Computed values

Q: What does Boltzmann equation in r2SCAN+U give for CrMoSiO6 (P42nm, #102) (temperature: 300) (remark: without scattering by spins)?
A: The κl,avg at T = 300 K from r²SCAN+U is 30.3 W/(m K), the lattice thermal conductivity along the least conductive direction at 300 K (BTE, r2SCAN+U) is 30.19 W/(m K) and the r2SCAN+U Boltzmann-transport phonon thermal conductivity anisotropy factor (highest/lowest direction) at T = 300 K is 1.02.

Task: estimate the Boltzmann equation in r2SCAN+U result for LaMoO3 (Pnma, #62) (temperature: 300) (remark: without scattering by spins).
Answer: κl,avg at T = 300 K from r²SCAN+U 5.20 W/(m K), lattice thermal conductivity along the least conductive direction at 300 K (BTE, r2SCAN+U) 4.98 W/(m K) and r2SCAN+U Boltzmann-transport phonon thermal conductivity anisotropy factor (highest/lowest direction) at T = 300 K 1.08